compound; space group; case; functional; remark; formation enthalpy [eV]
Ba2ZrSnO6; Fm-3m; neutral V_Zr defect, under zirconium-rich conditions; r²SCAN; -; 16.18
Ti2VMo5N4; Pmm2; neutral v_N defect (next to 5 Mo and 1 V), 24-atom supercell, referenced to the pure elements; PET-OMat-S (machine-learned potential); -; 1.01
ScIn6AlN8; C2/m; neutral V_N defect (site 3 of 4), 32-atom supercell, referenced to the pure elements; HSE06; doubtful: it includes the strain energy of another functional's geometry; 2.72
Ag2Zn(CO3)2; R-3; neutral O vacancy, O-rich; HSE06; -; 3.64
Ti2TaNbC4; Pmmm; neutral Nb-on-Ta antisite, 32-atom cell, from the pure elements; r²SCAN+SOC; doubtful: it includes the strain energy of another functional's geometry; 0.24
LaCu10In; Pmmm; neutral V_Cu defect (site 4 of 5), 24-atom supercell, referenced to the pure elements; HSE06; doubtful: it includes the strain energy of another functional's geometry; 0.45
MgHgS2; I-42d; neutral S interstitial, 40-atom cell, from the pure elements; SOGGA; doubtful: it includes the strain energy of another functional's geometry; 0.84
V2Fe3Ge; P63/mmc; neutral Fe vacancy, 36-atom cell, from the pure elements; PBEsol; -; 1.42